Q: What does r2SCAN meta-GGA give for amorphous Zr51Ti16Si28P5 alloy (at.%) (remark: a learned potential made the glass; this method failed its lab check)?
A: The total thermal conductivity κ at 300 K is 4.06 W/m·K, the electronic part of the thermal conductivity (κel) at 300 K is 3.55 W/m·K and the lattice thermal conductivity κL at 300 K is 0.51 W/m·K.

Q: What does r2SCAN meta-GGA give for amorphous W51Zr13B36 alloy (at.%) (remark: a learned potential made the glass; this method failed its lab check)?
A: The total thermal conductivity κ at 300 K is 4.28 W/m·K, the electronic part of the thermal conductivity (κel) at 300 K is 3.78 W/m·K and the lattice thermal conductivity κL at 300 K is 0.50 W/m·K.

Task: estimate the r2SCAN meta-GGA result for amorphous Ni50W28B22 (remark: a learned potential made the glass; this method failed its lab check).
Answer: total thermal conductivity κ at 300 K 5.21 W/m·K, electronic part of the thermal conductivity (κel) at 300 K 4.62 W/m·K and lattice thermal conductivity κL at 300 K 0.60 W/m·K

Q: What does r2SCAN meta-GGA give for amorphous W62Ni14Nb13Mo11 alloy (at.%) (remark: a learned potential made the glass; some cells are partly ordered; this method failed its lab check)?
A: The total thermal conductivity κ at 300 K is 6.25 W/m·K, the electronic part of the thermal conductivity (κel) at 300 K is 5.67 W/m·K and the lattice thermal conductivity κL at 300 K is 0.58 W/m·K.

Q: What does r2SCAN meta-GGA give for amorphous Ni59Ti25Nb9Zr7 alloy (at.%) (remark: a learned potential made the glass; this method failed its lab check)?
A: The total thermal conductivity κ at 300 K is 4.76 W/m·K, the electronic part of the thermal conductivity (κel) at 300 K is 3.99 W/m·K and the lattice thermal conductivity κL at 300 K is 0.77 W/m·K.